At the B1WC level, Ca$_2$Cd$_3$Se$_4$Te (Cm, no. 8) shows a volume of the unit cell (Z = 2) of 492.5 Å³.